Simulation summary

tetragonal perovskite TiSnO3 by r²SCAN+rVV10 => unit cell volume 64.60 Å³, number of atoms in the cell 5
orthorhombic Cu2InNiF8 (space group Cmmm) by rev-vdW-DF2 => cell volume 306.8 Å³, number of atoms in the cell 24
cubic K4Ga4Sn12Ge7 (space group P-43n) by r²SCAN => cell volume V (54 atoms) 1556 Å³
orthorhombic CoPa2SnO8 (space group Cmmm) by r²SCAN+U => unit cell volume 325.0 Å³, number of formula units Z 2
trigonal Cd6S5Se (space group P31m) by r²SCAN+D3(BJ) => volume of the unit cell (12 atoms) 306.5 Å³
monoclinic ScAgSe2 (space group C2/m) by PET-OMAD-S (machine-learned potential) => volume of the unit cell (Z = 2) 166.3 Å³, volume per atom 20.79 Å³
tetragonal CaCrN (space group P4_2/mmc) by r²SCAN => cell volume (Z = 2) 98.04 Å³
Sn3Ge5Si2O20 (space group P2) by r²SCAN => unit cell volume 290.1 Å³, number of atoms in the cell 30, volume per atom 9.670 Å³
hexagonal Mn3Fe (space group P6_3/mmc) by r²SCAN => volume of the conventional unit cell (Z = 2) 82.00 Å³, volume per atom 10.25 Å³
GeTe2 (space group P-3m1) by SCAN+rVV10 => conventional cell volume 80.23 Å³, number of atoms in the cell 3, volume per atom 26.74 Å³
triclinic NaBiW2O8 (sodium bismuth double tungstate) (space group P-1) by r²SCAN+rVV10 => unit cell volume 313.9 Å³, number of atoms in the cell 24
tetragonal LiAgSb2 (space group P4/nmm) by GGA-PBEsol => cell volume V (Z = 2) 171.2 Å³
ScYO3 (space group R3c) by MACE-MPA-0 (machine-learned potential) => volume of the conventional unit cell (hexagonal axes, Z = 6) 396.2 Å³
orthorhombic SrAu2PdGe (space group Imm2) by rVV10 => conventional cell volume 222.0 Å³, number of formula units Z 2, volume per atom 22.20 Å³
TaNbS2Te2 (space group P3m1) by r²SCAN+D3(BJ) => volume of the unit cell (12 atoms) 277.0 Å³, volume per atom 23.09 Å³
α-Sr2CrO4 (space group I4/mmm) by r²SCAN => unit cell volume 181.3 Å³, number of formula units Z 2
orthorhombic La2Zn5Si (space group Cmcm) by r²SCAN => volume of the unit cell (32 atoms) 646.4 Å³
K3AuI2 (space group Immm) by r²SCAN+rVV10 => unit cell volume 487.6 Å³, number of formula units Z 2, volume per atom 40.63 Å³
tetragonal Bi15PtV16O64 (space group I-4m2) by r²SCAN => cell volume V (Z = 2) 2717 Å³
monoclinic NiMn2OsO6 (space group P2_1/c) by r²SCAN+U => cell volume V (20 atoms) 208.8 Å³
tetragonal CdBiO2I (space group I4mm) by MACE-MPA-0 (machine-learned potential) => cell volume 214.8 Å³, number of atoms in the cell 10
trigonal CdZn3O4 (space group P3m1) by MACE-MPA-0 (machine-learned potential) => volume of the conventional unit cell (8 atoms) 107.7 Å³
hexagonal CuSe (cupric selenide) (space group P6_3/mmc) by HSE06+D3 => volume of the conventional unit cell 155.0 Å³, number of formula units Z 4, volume per atom 19.38 Å³
monoclinic HfSSe (space group Pm) by PBE+D3(BJ) => unit cell volume (12 atoms) 275.0 Å³